Computed values

| Compound | Symmetry | Case | Theory | RPBE activation energy for NH3 dissociation from the gas phase [eV] | RPBE activation energy for NH3* dissociation [eV] | DFT-RPBE transition state energy for dissociative chemisorption of NH3 [eV] | RPBE molecular adsorption energy of NH3 [eV] | RPBE energy of NH3 fragments coadsorbed on neighboring sites [eV] |
|---|---|---|---|---|---|---|---|---|
| BaAlGe | P-6m2 | (10-11) surface | RPBE | 0.61 | 1.02 | 0.61 | -0.41 | -0.40 |